Formula & Space group & Case & Method & 300 K Seebeck coefficient when doped to 1e+18 carriers per cubic centimeter [μV/K] & 300 K Seebeck coefficient when doped to 1e+19 carriers per cubic centimeter [μV/K] & 300 K Seebeck coefficient when doped to 1e+20 carriers per cubic centimeter [μV/K] & 300 K Seebeck coefficient when doped to 1e+21 carriers per cubic centimeter [μV/K] \\
\hline
Ag$_{2}$BiScSe$_{4}$ & P2/m & conduction-band electrons & HSE06 + spin-orbit coupling & -342 & -197 & -136 & -41 \\
GeHgS & Pmmn & conduction-band electrons & HSE06 + spin-orbit coupling & -3 & -4 & -10 & -31 \\